Tersoff (force field) run on SiGe [Imm2] finished: frequency of the lowest Γ-point optical mode (negative values denote imaginary frequencies) = 181.1 cm^-1
r²SCAN shifted to the HSE06 gap run on PbUZrO6 [P-31c, No. 163] finished: E_onset (direct absorption, α = 1/μm) = 3.35 eV, calculated absorption onset relative to the band gap = 0.27 eV, E_onset (direct absorption, α = 10/μm) = 4.09 eV, linear absorption coefficient (direct transitions, 589 nm) = 0.00 per μm, theoretical maximum power conversion efficiency of a 0.5 μm thick solar cell from direct absorption = 2.0 %
r²SCAN+rVV10 run on Rb2TaBr5Cl [I4mm, No. 107] finished: average spin moment m_s per Ta site including the moments it induces = 1 μ_B
r2SCAN meta-GGA run on Nb2V4Au3C3 [C2/c, No. 15] finished: Drude plasma energy ħΩ_p = 3.37 eV, Fermi-surface rms average of v_F = 2.84 ×10⁵ m/s, product of electrical resistivity ρ and carrier mean free path λ = 13.4 ×10⁻¹⁶ Ω m², smallest principal plasma frequency = 2.68 eV, ω_p,max = 3.66 eV, product of resistivity and electron mean free path along the most favourable axis = 11.5 ×10⁻¹⁶ Ω m²